{"compound": "Fe3PdP2", "space_group": "Pmc21", "method": "r2SCAN", "bulk modulus [GPa]": 181}
{"compound": "monoclinic tripotassium hexacyanoferrate", "method": "r2SCAN", "bulk modulus [GPa]": 19}
{"compound": "cubic AlCa12Cu6", "space_group": "Im-3", "method": "r2SCAN", "bulk modulus [GPa]": 28}
{"compound": "Zn4Se3Te", "space_group": "P3m1", "method": "PBEsol", "bulk modulus [GPa]": 60}